Computed values

Bi₂CrO₆ (space group Aea2); r2SCAN; vibrational free energy (50 K): 60 meV/atom; vibrational free energy (100 K): 56 meV/atom; vibrational free energy (200 K): 41 meV/atom; vibrational free energy (298 K): 18 meV/atom; vibrational free energy (600 K): -90 meV/atom; vibrational free energy (1000 K): -288 meV/atom
FeMo₂S₄ (space group C2/c); r2SCAN; elastic constant (C11): 208 GPa; elastic constant (C12): 58.3 GPa; elastic constant (C13): 60.2 GPa; elastic constant (C22): 227 GPa; elastic constant (C23): 58.2 GPa; elastic constant (C33): 140 GPa
Nb3Te on diamond(110); r2SCAN with HSE06 band edges (remark: this method failed its lab check); electron barrier: 4.42 eV; hole barrier: 0.88 eV
SrCaAu4Sn2 (space group R-3m); r2SCAN; electrons per atom (filled shells, Au 5d): 9.8; band centre from the Fermi level (filled shells, Au 5d): -4.56 eV; electrons per atom (filled shells, Sn 5s): 1.7; band centre from the Fermi level (filled shells, Sn 5s): -7.18 eV; electrons per atom (filled shells, Sn 5p): 3.2; band centre from the Fermi level (filled shells, Sn 5p): -3.04 eV